[DFT-r2SCAN] Li2MgPt2Si2 in R-3m: minimum platinum–silicon bond distance d_min = 2.42 Å, minimum lithium–platinum bond distance d_min = 2.70 Å, minimum magnesium–platinum bond distance d_min = 2.79 Å
[DFT-r2SCAN] ScHf2Ni3 in P4/mmm: minimum hafnium–nickel bond distance d_min = 2.64 Å, minimum scandium–nickel bond distance d_min = 2.85 Å
[r2SCAN+rVV10] NaDyIn2Cl6 in R3: minimum dysprosium–chlorine bond distance d_min = 2.61 Å, minimum sodium–chlorine bond distance d_min = 2.70 Å, minimum indium–chlorine bond distance d_min = 3.19 Å
[DFT-r2SCAN] K5CmMo4O16 in P2/m: minimum molybdenum–oxygen bond distance d_min = 1.73 Å, Cm–O nearest-neighbor distance = 2.35 Å, minimum potassium–oxygen bond distance d_min = 2.58 Å
[DFT-r2SCAN] Zr6PtZn in I4/mmm: minimum zirconium–platinum bond distance d_min = 2.91 Å, minimum zirconium–zinc bond distance d_min = 2.91 Å, Zr–Zr nearest-neighbor distance = 3.18 Å
[r2SCAN+rVV10] C12H8CdN8S2 in P-1: minimum carbon–hydrogen bond distance d_min = 1.08 Å, minimum carbon–nitrogen bond distance d_min = 1.17 Å, C–C nearest-neighbor distance = 1.39 Å, minimum carbon–sulfur bond distance d_min = 1.63 Å, minimum cadmium–nitrogen bond distance d_min = 2.24 Å
[DFT-r2SCAN] K2NaIrO4 in I-4: minimum iridium–oxygen bond distance d_min = 1.85 Å, minimum sodium–oxygen bond distance d_min = 2.42 Å, minimum potassium–oxygen bond distance d_min = 2.61 Å
[r2SCAN+U] CuZnW2O8 in P1: minimum tungsten–oxygen bond distance d_min = 1.77 Å, minimum copper–oxygen bond distance d_min = 1.97 Å, minimum zinc–oxygen bond distance d_min = 2.02 Å
[r2SCAN+U] V2O3F in Cmcm: minimum vanadium–oxygen bond distance d_min = 1.73 Å, minimum vanadium–fluorine bond distance d_min = 1.98 Å
[r2SCAN+rVV10] Li3Tl3MgBr8 in R-3m: minimum magnesium–bromine bond distance d_min = 2.70 Å, minimum lithium–bromine bond distance d_min = 2.74 Å, minimum thallium–bromine bond distance d_min = 3.27 Å
[DFT-r2SCAN] Co2HfGa in P4/mmm: minimum cobalt–gallium bond distance d_min = 2.61 Å, minimum cobalt–hafnium bond distance d_min = 2.61 Å
[DFT-r2SCAN] La5AgZn4 in P4/mmm: minimum lanthanum–zinc bond distance d_min = 3.24 Å, minimum lanthanum–silver bond distance d_min = 3.31 Å
[DFT-r2SCAN] FeCo7 in Cmmm: Co–Co nearest-neighbor distance = 2.46 Å, minimum iron–cobalt bond distance d_min = 2.49 Å
[DFT-r2SCAN] Cd(BF4)2 in C2/c: minimum boron–fluorine bond distance d_min = 1.40 Å, minimum cadmium–fluorine bond distance d_min = 2.29 Å
[DFT-r2SCAN] Mg3Nb2O8 in Cmce: minimum niobium–oxygen bond distance d_min = 1.83 Å, minimum magnesium–oxygen bond distance d_min = 2.04 Å
[DFT-r2SCAN] RbAg3Zn4F12 in Im-3: minimum zinc–fluorine bond distance d_min = 2.03 Å, minimum silver–fluorine bond distance d_min = 2.45 Å, minimum rubidium–fluorine bond distance d_min = 2.86 Å
[r2SCAN+rVV10] Na2AgRhBr6 in R3: minimum rhodium–bromine bond distance d_min = 2.51 Å, minimum silver–bromine bond distance d_min = 2.77 Å, minimum sodium–bromine bond distance d_min = 2.87 Å
[r2SCAN+U] tavorite LiNi(SO4)F: minimum sulfur–oxygen bond distance d_min = 1.47 Å, minimum lithium–fluorine bond distance d_min = 1.81 Å, minimum nickel–fluorine bond distance d_min = 1.96 Å
[r2SCAN+rVV10] AlSeCl in C2/m: minimum aluminum–chlorine bond distance d_min = 2.10 Å, minimum aluminum–selenium bond distance d_min = 2.42 Å
[r2SCAN+U] Sr2CrO4 in P2_1/m: minimum chromium–oxygen bond distance d_min = 1.74 Å, minimum strontium–oxygen bond distance d_min = 2.47 Å
[DFT-r2SCAN] Cs2TlGdF6 in Fm-3m: minimum gadolinium–fluorine bond distance d_min = 2.21 Å, minimum thallium–fluorine bond distance d_min = 2.65 Å, minimum cesium–fluorine bond distance d_min = 3.45 Å
[DFT-r2SCAN] MgRh6Zn5 in Immm: minimum rhodium–zinc bond distance d_min = 2.57 Å, minimum magnesium–rhodium bond distance d_min = 2.63 Å
[DFT-r2SCAN] Cs2TlBiO4 in I-4: minimum thallium–oxygen bond distance d_min = 2.17 Å, minimum bismuth–oxygen bond distance d_min = 2.20 Å, minimum cesium–oxygen bond distance d_min = 3.07 Å
[r2SCAN+rVV10] GdYAs2 in R-3m: minimum yttrium–arsenic bond distance d_min = 2.91 Å, minimum gadolinium–arsenic bond distance d_min = 2.92 Å